First-principles data

1. Pd2Nb3Hf3 (space group Immm): r2SCAN density ρ 11.47 g/cm^3, mean nearest-neighbour distance 2.811 Å, unit-cell parameter a 4.589 Å, lattice constant b 4.700 Å, cell length c 13.78 Å, mean interatomic distance between niobium and its 14 nearest neighbouring atoms 3.080 Å
2. TiInCuTe3 (space group P21/m): r2SCAN density ρ 6.25 g/cm^3, decomposition energy (negative if stable) 73 meV/atom, E_coh 3.46 eV per atom, D(EF) 0.10 per eV per atom
3. Ga2MgSiN4 (space group R-3): r2SCAN density ρ 3.15 g/cm^3, E_coh 4.57 eV per atom
4. Zn2Ba (space group P6/mmm): r2SCAN density ρ 5.268 g/cm^3, mean nearest-neighbour distance 2.957 Å, unit-cell parameter a 4.644 Å, cell length c 4.525 Å, average Zn-site bond length (10 nearest neighbors) 3.362 Å
5. W2ScTlO8 (space group P-3m1): r2SCAN+rVV10 density ρ 5.81 g/cm^3, decomposition energy (negative if stable) 63 meV/atom, E_coh 6.34 eV per atom
6. rhombohedral FeBiO3 (space group R3c): r2SCAN+U density ρ 8.29 g/cm^3, decomposition energy (negative if stable) 4 meV/atom; vs experiment: density = 8.31 g/cm³ (polycrystal, pycnometer)
7. bazirite (ZrBaSi3O9): r2SCAN density ρ 3.78 g/cm^3, decomposition energy (negative if stable) -10 meV/atom, E_coh 6.65 eV per atom; vs experiment: density = 3.82 g/cm³ (bazirite, given as specific gravity)
8. Sr2ScRuO6 (space group C2/m): r2SCAN density ρ 5.48 g/cm^3, decomposition energy (negative if stable) -70 meV/atom, E_coh 5.87 eV per atom
9. amorphous La39Hf32Al29 oxide: r2SCAN+rVV10 (remark: a learned potential made the glass) density ρ 6.55 g/cm^3
10. CsPaPuO6 (space group Imma): r2SCAN density ρ 6.66 g/cm^3
11. Sc2GeSe5 (space group P-1): r2SCAN+rVV10 density ρ 4.55 g/cm^3, decomposition energy (negative if stable) 17 meV/atom, E_coh 4.58 eV per atom
12. MgGeBi2 (space group I-42d): r2SCAN+rVV10 density ρ 6.31 g/cm^3, decomposition energy (negative if stable) 197 meV/atom, E_coh 2.68 eV per atom, D(EF) 0.00 per eV per atom
13. Mn2Ti4O (space group Fd-3m), no spin: r2SCAN density ρ 5.95 g/cm^3, E_coh 4.87 eV per atom, D(EF) 0.519 per eV per atom
14. tantalum-nitrogen glass (67 at.% Ta and 33 at.% N): r2SCAN (remark: a learned potential made the glass; some cells are partly ordered) density ρ 14.6 g/cm^3
15. Zr3HfO (space group Pm-3m): PBEsol density ρ 8.62 g/cm^3, decomposition energy (negative if stable) 14 meV/atom, D(EF) 0.70 per eV per atom
16. ilmenite-type MnNaCl3: r2SCAN+U+rVV10 density ρ 2.67 g/cm^3, decomposition energy (negative if stable) 4 meV/atom; vs experiment: density = 2.62 g/cm³ (ilmenite type, 293 K, immersion in toluene)
17. ReW2Ba2CsO12 (space group P-1): r2SCAN density ρ 5.91 g/cm^3, decomposition energy (negative if stable) 10 meV/atom, E_coh 6.05 eV per atom
18. HZO glass (Zr:Hf = 56:44): r2SCAN+rVV10 (remark: a learned potential made the glass) density ρ 7.278 g/cm^3, Young modulus 141.583 GPa, average coordination number of the cations 6.549, average bond distance 2.126 Å, energy of formation from the elements -3.682 eV per atom
19. Sr2Mg3S5 (space group Cmc21): r2SCAN density ρ 2.78 g/cm^3, decomposition energy (negative if stable) 36 meV/atom, E_coh 4.31 eV per atom
20. Ge4Se7F2 (space group C2): r2SCAN+rVV10 density ρ 4.45 g/cm^3, decomposition energy (negative if stable) 12 meV/atom, E_coh 3.57 eV per atom
21. Ni5LaGe2 (space group Immm): r2SCAN density ρ 8.20 g/cm^3, decomposition energy (negative if stable) 60 meV/atom, D(EF) 0.64 per eV per atom
22. HfMnCu2S4 (space group C2/m): r2SCAN+rVV10 density ρ 5.62 g/cm^3, decomposition energy (negative if stable) 18 meV/atom, E_coh 4.86 eV per atom
23. CaMg2(PO4)2 (space group P-3): r2SCAN density ρ 2.66 g/cm^3, decomposition energy (negative if stable) 26 meV/atom, E_coh 5.62 eV per atom
24. Au3Cu (space group Pm-3m): r2SCAN density ρ 16.85 g/cm^3, decomposition energy (negative if stable) 13 meV/atom, E_coh 3.56 eV per atom, D(EF) 0.27 per eV per atom